Simulation summary

AgS₂O₇ [P1̄] by r²SCAN => shear modulus 10.2 GPa, Young's modulus 27.7 GPa, Poisson ratio 0.35, density 3.09 g/cm³, hydrostatic bulk modulus 26.8 GPa, universal anisotropy index 3.2
NdScO3 [Pnma] by r²SCAN => shear modulus 88.4 GPa, Young's modulus 227 GPa, Poisson ratio 0.28, density 6.07 g/cm³, hydrostatic bulk modulus 174 GPa, universal anisotropy index 0.06 [measured: density 6.122 g/cm³ (perovskite, from unit-cell volume)]
Pd4PtCu4 [I4/mmm] by r²SCAN => shear modulus 55.0 GPa, Young's modulus 150 GPa, Poisson ratio 0.36, density 11.9 g/cm³, hydrostatic bulk modulus 182 GPa, universal anisotropy index 1.4
NiCoF4 [Cmmm] by r²SCAN+U => shear modulus 35.6 GPa, Young's modulus 97.1 GPa, Poisson ratio 0.37, density 4.69 g/cm³, hydrostatic bulk modulus 119 GPa, universal anisotropy index 5.1
Ca₂Pd₆P [C2/m] by r²SCAN => shear modulus 31.2 GPa, Young's modulus 86.0 GPa, Poisson ratio 0.38, density 7.96 g/cm³, hydrostatic bulk modulus 117 GPa, universal anisotropy index 0.45
SrCo2F6 [P-31m] by r²SCAN+U => shear modulus 25.8 GPa, Young's modulus 69.4 GPa, Poisson ratio 0.35, density 4.11 g/cm³, hydrostatic bulk modulus 73.9 GPa, universal anisotropy index 1.3
YZn₂Ga₂ [I4/mmm] by r²SCAN => shear modulus 56.9 GPa, Young's modulus 140 GPa, Poisson ratio 0.23, density 6.66 g/cm³, hydrostatic bulk modulus 87.8 GPa, universal anisotropy index 0.06
Rb₂CdSnTe₄ [I4̄2m] by r²SCAN+rVV10 => shear modulus 12.3 GPa, Young's modulus 30.7 GPa, Poisson ratio 0.25, density 5.28 g/cm³, hydrostatic bulk modulus 20.0 GPa, universal anisotropy index 0.22